According to r²SCAN, Ga2Au2AgCu2 (space group C2/m) has an elastic constant (C11) of 178 GPa, an elastic constant (C12) of 123 GPa, an elastic constant (C13) of 109 GPa, an elastic constant (C22) of 109 GPa, an elastic constant (C23) of 108 GPa and an elastic constant (C33) of 124 GPa.